LiCaIr4B4 (F222)
functional: r2SCAN
shear modulus: 56 GPa
Young's modulus: 153 GPa

ScLaSi (#139)
functional: r2SCAN
shear modulus: 43.1 GPa
Young's modulus: 106 GPa

Ir2NiHf (#63)
functional: r2SCAN
shear modulus: 110 GPa
Young's modulus: 289 GPa

CdNiTi4 (#123)
functional: r2SCAN
shear modulus: 44 GPa
Young's modulus: 117 GPa